Br8 Cd1 Hg2 Zn1 (R3m, no. 160) was studied in r2SCAN+rVV10, where its shear modulus equals 8 GPa and its Young's modulus equals 21 GPa.
VTeSe4 (C2/m) was studied in r2SCAN+rVV10, where its shear modulus equals 19.3 GPa, its Young's modulus equals 48.6 GPa, its Poisson ratio equals 0.26, its density equals 5.54 g/cm³, its hydrostatic bulk modulus equals 27.2 GPa and its universal anisotropy index equals 5.5.